First-principles data

tetragonal intermetallic SrCa2Cu [P4/mmm]
functional: r²SCAN
ηQ(Sr): 0.00
ηQ(Ca): 0.00

hexagonal intermetallic La2Mg6In3 [P-62m]
functional: r²SCAN
5d-projected electron count per La site in the occupied bands: 2.3
centre of gravity of the occupied La 5d states with respect to the Fermi energy: -1.44 eV
4f-projected electron count per La site in the occupied bands: 0.1
centre of gravity of the occupied La 4f states with respect to the Fermi energy: -0.87 eV
5s-projected electron count per In site in the occupied bands: 1.5
centre of gravity of the occupied In 5s states with respect to the Fermi energy: -5.58 eV